compound  space group  theory  unit cell volume [Å³]  number of formula units Z
tetragonal Mn7SiO12  I4_1/acd  r2SCAN meta-GGA  1667  8